## Nb2MnFeIr2Al2 (P-4m2, tetragonal), +1.5% (001) biaxial strain
HSE results
calculated energy gap: 0.00 eV

## Os in contact with Ge(001)
r²SCAN with HSE06 band edges results
n-type Schottky barrier: 0.592 eV
p-type Schottky barrier: 0.0606 eV
measured: Os on Ge: Schottky barrier for electrons 0.4 eV (300 K, n-type)

## lanthanum oxysulfate (La2O2(SO4)) (C2/c, monoclinic)
HSE results
calculated energy gap: 6.78 eV
measured: band gap 5.3 eV (monoclinic)

## magnesium germanium nitride (MgGeN2) (I-42d, tetragonal)
r²SCAN results
atomic volume: 11.7 Å^3/atom

## Cr2IrC (P6_3/mmc, hexagonal)
r²SCAN results
shortest Cr–C distance: 1.98 angstrom
shortest Cr–Ir distance: 2.67 angstrom

## Rb2Pu2ZrSe6 (C2/m, monoclinic)
r²SCAN+rVV10 results
Vzz(Rb): -4.45 ×10²¹ V/m²
Rb quadrupolar asymmetry parameter ηQ: 0.17
Rb NQCC (absolute value): 14.4 MHz
highest Rb NQR frequency: 7.22 MHz
Vzz(Zr): 0.77 ×10²¹ V/m²
Zr quadrupolar asymmetry parameter ηQ: 0.35

## CdNpBr6 (C2/m)
r²SCAN+rVV10 shifted to the HSE06 gap results
n (E ∥ b, λ = 589 nm): 2.02
n(589 nm) at 53° from the a axis: 2.07
589 nm refractive index for polarization 34° off the c-axis: 2.11

## AgAuSe (C2/m, monoclinic)
r²SCAN results
electron occupation of the 4d subshell per silver atom: 9.9
DOS-weighted average of E − EF over occupied Ag 4d states: -4.06 eV
electron occupation of the 5d subshell per gold atom: 9.6
DOS-weighted average of E − EF over occupied Au 5d states: -3.94 eV
electron occupation of the 4p subshell per selenium atom: 4.6
DOS-weighted average of E − EF over occupied Se 4p states: -3.15 eV

## barium aluminum tantalate (Ba2AlTaO6) (Fm-3m, cubic), under an applied pressure of 10 GPa
vdW-DF-cx results
calculated Eg (direct): 3.640 eV

## rhombohedral KLuS2(10-14)/hexagonal MoTe2(0001) interface
r²SCAN+rVV10 results
work of separation (WoS): 0.309 J/m²
minimum distance across the interface d_min: 3.53 angstrom
interface dipole Δ: -0.197 eV

## BiNb4Se8 (Imm2)
r²SCAN results
Bi 6s PDOS at EF (states/eV/Bi atom): 0.11
Bi 6p PDOS at EF (states/eV/Bi atom): 0.21
Nb 4d PDOS at EF (states/eV/Nb atom): 0.81
Se 4p PDOS at EF (states/eV/Se atom): 0.14

## Pb3CdTeSe3 (Pm-3m, cubic)
HSE06 with spin-orbit coupling results
calculated energy gap: 0.00 eV

## Ca2ZnBi2 (Cmc2_1, orthorhombic)
r²SCAN+rVV10 results
energy above the hull (EAH): 8 meV per atom
cohesive energy per atom: 3.03 eV atom⁻¹
crystallographic density Dx: 6.42 g/cm³
formation energy with SOC: -0.765 eV atom⁻¹

## amorphous silicon magnesium oxynitride (Si0.91Mg0.09O0.244N1.111)
r²SCAN+rVV10 results
remark: a learned potential made the glass
ε∞: 3.85
total static dielectric constant: 8.45

## W2MoGeC4 (P3m1, trigonal), -1% (11-20) biaxial strain
r²SCAN+rVV10 results
atomic volume: 12.4 Å^3/atom

## ordered In0.8Al0.2Sb0.8As0.2 (Imm2, orthorhombic)
HSE results
atomic volume: 32.4 Å^3/atom

## Ca2AlSi (Amm2), on the lattice of Ca2GaSi
r²SCAN results
N(E) within ~0.2 eV of EF: 0.297 states/eV per atom
Fermi velocity averaged over the Fermi surface: 4.429 10⁵ m/s
intraband plasma frequency ωp (isotropic average): 2.587 eV
mean ρ0 × λ over crystal directions: 36.10 10⁻¹⁶ Ω m²

## Nb3B4 (Immm, orthorhombic)
r²SCAN results
per-axis rms displacement of Nb atoms from equilibrium at 298 K: 0.045 angstrom
per-axis rms displacement of B atoms from equilibrium at 298 K: 0.060 angstrom

## C2H4K2N2O5 (P2_1/c, monoclinic), K vacancy defect, 4e Wyckoff site, (x, y, z) = (0.19, 0.74, 0.22)
r²SCAN+rVV10 with HSE06 band edges results
remark: further charges may be stable
number of unpaired electrons in the 0 charge state: 1
number of unpaired electrons in the -1 charge state: 0.00

## Li3BiMnO6 (C2, monoclinic)
r²SCAN+U results
Curie–Weiss θ: -44 K

## diiron boride (Fe2B) (Fddd, orthorhombic)
r²SCAN results
magnetic moment: 1.57 μ_B/atom
measured: Fe2B (Al2Cu type, I4/mcm): saturation moment per atom 1.28 μB (bulk magnetic measurements)

## V2Rh3Ir3 (Pmmm, orthorhombic)
r²SCAN results
Vzz(V): 0.50 ×10²¹ V/m²
V quadrupolar asymmetry parameter ηQ: 0.93
V NQCC (absolute value): 0.626 MHz
highest V NQR frequency: 0.122 MHz

## MgCd2O3 (Cmc2_1, orthorhombic), positive charge carriers (holes)
r²SCAN with spin–orbit coupling results
remark: The undoped crystal's own electrons and holes change the coefficient by 10 μV/K or more up to 10¹⁸ per cm³ at 900 K, and the second set's often at heavier doping and lower temperature too. Those values hang on the gap, and on giving electrons and holes the same relaxation time. r2SCAN usually makes a gap too narrow. HSE06 gives these bands a gap of 2.27 eV
peak τ-scaled power factor σS²/τ at 300 K: 14 ×10¹⁰ W/(m K² s)
peak τ-scaled power factor σS²/τ at 600 K: 30 ×10¹⁰ W/(m K² s)
peak τ-scaled power factor σS²/τ at 900 K: 37 ×10¹⁰ W/(m K² s)

## orthorhombic IrGe(011)/orthorhombic YCrO3(001) interface
r²SCAN+rVV10 results
minimum distance across the interface d_min: 1.89 angstrom

## TaCoZn2 (P4mm, tetragonal)
r²SCAN results
volume-normalized absorption cross section of a small nanosphere in water (400–700 nm): 13 μm²/μm³
volume-normalized absorption cross section of a small nanosphere in water (700–1350 nm): 5.3 μm²/μm³

## C10H18 (P2_1/c, monoclinic), under an applied pressure of 1.5 GPa
rVV10 results
calculated energy gap: 6.12 eV

## Mg6Ir2Pt (P-3m1, trigonal)
r²SCAN results
plasma frequency: 4.68 eV
Fermi velocity vF (rms): 8.23 ×10⁵ m/s
ρ0 × λ: 19.2 ×10⁻¹⁶ Ω m²
ħω_p,min: 3.91 eV
largest principal plasma frequency: 5.02 eV
ρλ product along the best axis: 17.0 ×10⁻¹⁶ Ω m²

## V2MoIn (P4/mmm, tetragonal)
r²SCAN results
atomic volume: 16.0 Å^3/atom

## double perovskite Sr2DyNbO6, Zr incorporated on the Dy sublattice
r²SCAN with HSE06 band edges results
remark: further charges may be stable
luminescence band width at 300 K for capture of a hole by the defect with charge 0: 0.60 eV

## Sc6Ge2SbS3 (C2/m)
r²SCAN results
Sc 3d PDOS at EF (states/eV/Sc atom): 0.34
Ge 4s PDOS at EF (states/eV/Ge atom): 0.001
Ge 4p PDOS at EF (states/eV/Ge atom): 0.12
Sb 5s PDOS at EF (states/eV/Sb atom): 0.001
Sb 5p PDOS at EF (states/eV/Sb atom): 0.12
S 3p PDOS at EF (states/eV/S atom): 0.041

## In2Al2NP3 (Pmm2), +3% uniaxial strain along [010]
HSE results
maximum first-shell P–neighbour separation r_max: 2.525 angstrom
mean lateral strain ε_lat: -0.843 %

## AcAgTeSe (R-3m, rhombohedral)
r²SCAN with spin–orbit coupling results
r2SCAN band gap with spin-orbit coupling: 1.35 eV